Formula  Space group  Case  Theory  Result
orthorhombic YSc2Te  Cmcm, #63  (0 2 3) surface plane  r2SCAN+rVV10  work function 3.33 eV
cubic Sc3NbO  Pm-3m, #221  neutral O vacancy defect, 40-atom supercell, elemental reference states  DFT (r2SCAN)  formation energy 6.20 eV